{"compound": "LuCo3P2", "space_group": "Pmmn", "method": "r²SCAN", "energy above the convex hull [meV/atom]": 2, "cohesive energy [eV atom⁻¹]": 5.10, "DOS at EF [per eV per atom]": 0.44, "unrenormalised electronic heat capacity coefficient [mJ/(mol K²)]": 6.18, "ρ_calc [g/cc]": 9.13}
{"compound": "NbCo2B", "space_group": "P21/c", "method": "r²SCAN", "energy above the convex hull [meV/atom]": 47, "cohesive energy [eV atom⁻¹]": 5.90, "DOS at EF [per eV per atom]": 0.45, "unrenormalised electronic heat capacity coefficient [mJ/(mol K²)]": 4.24, "ρ_calc [g/cc]": 8.54}
{"compound": "CaMgSn5", "space_group": "Cmmm", "method": "r²SCAN", "energy above the convex hull [meV/atom]": 160, "cohesive energy [eV atom⁻¹]": 3.00, "DOS at EF [per eV per atom]": 0.45, "unrenormalised electronic heat capacity coefficient [mJ/(mol K²)]": 7.42, "ρ_calc [g/cc]": 5.60, "formation energy per atom including spin-orbit coupling [eV atom⁻¹]": -0.129}
{"compound": "TiRhAl", "space_group": "P63/mmc", "method": "r²SCAN", "energy above the convex hull [meV/atom]": 70, "cohesive energy [eV atom⁻¹]": 5.40, "DOS at EF [per eV per atom]": 0.42, "unrenormalised electronic heat capacity coefficient [mJ/(mol K²)]": 2.97, "ρ_calc [g/cc]": 6.70}
{"compound": "VMnB4", "space_group": "P6/mmm", "method": "r²SCAN", "energy above the convex hull [meV/atom]": 24, "cohesive energy [eV atom⁻¹]": 5.99, "DOS at EF [per eV per atom]": 0.30, "unrenormalised electronic heat capacity coefficient [mJ/(mol K²)]": 4.20, "ρ_calc [g/cc]": 5.31}
{"compound": "MnNi2Pt", "space_group": "P4/mmm", "method": "r²SCAN", "energy above the convex hull [meV/atom]": 22, "cohesive energy [eV atom⁻¹]": 4.91, "DOS at EF [per eV per atom]": 0.47, "unrenormalised electronic heat capacity coefficient [mJ/(mol K²)]": 4.44, "ρ_calc [g/cc]": 12.15, "formation energy per atom including spin-orbit coupling [eV atom⁻¹]": -0.352}
{"compound": "LaCo2Cu", "space_group": "Pmmn", "method": "r²SCAN", "energy above the convex hull [meV/atom]": 121, "cohesive energy [eV atom⁻¹]": 4.29, "DOS at EF [per eV per atom]": 0.48, "unrenormalised electronic heat capacity coefficient [mJ/(mol K²)]": 4.56, "ρ_calc [g/cc]": 7.31}
{"compound": "Y2Rh4Zn2B", "space_group": "I4/mmm", "method": "r²SCAN", "energy above the convex hull [meV/atom]": 37, "cohesive energy [eV atom⁻¹]": 5.06, "DOS at EF [per eV per atom]": 0.44, "unrenormalised electronic heat capacity coefficient [mJ/(mol K²)]": 9.27, "ρ_calc [g/cc]": 8.69}
{"compound": "Co2AlB2", "space_group": "P4/mbm", "method": "r²SCAN", "energy above the convex hull [meV/atom]": 89, "cohesive energy [eV atom⁻¹]": 5.33, "DOS at EF [per eV per atom]": 0.33, "unrenormalised electronic heat capacity coefficient [mJ/(mol K²)]": 3.85, "ρ_calc [g/cc]": 6.43}
{"compound": "Y3Mg3AuZn2", "space_group": "P-62m", "method": "r²SCAN", "energy above the convex hull [meV/atom]": 1, "cohesive energy [eV atom⁻¹]": 3.11, "DOS at EF [per eV per atom]": 0.81, "unrenormalised electronic heat capacity coefficient [mJ/(mol K²)]": 17.19, "ρ_calc [g/cc]": 5.43, "formation energy per atom including spin-orbit coupling [eV atom⁻¹]": -0.465}
{"compound": "MnNiRuAl", "space_group": "F-43m", "method": "r²SCAN", "energy above the convex hull [meV/atom]": 41, "cohesive energy [eV atom⁻¹]": 4.93, "DOS at EF [per eV per atom]": 0.25, "unrenormalised electronic heat capacity coefficient [mJ/(mol K²)]": 2.36, "ρ_calc [g/cc]": 7.91}
{"compound": "BaAgAuZn2", "space_group": "Imm2", "method": "r²SCAN", "energy above the convex hull [meV/atom]": 64, "cohesive energy [eV atom⁻¹]": 2.60, "DOS at EF [per eV per atom]": 0.45, "unrenormalised electronic heat capacity coefficient [mJ/(mol K²)]": 5.35, "ρ_calc [g/cc]": 8.28, "formation energy per atom including spin-orbit coupling [eV atom⁻¹]": -0.351}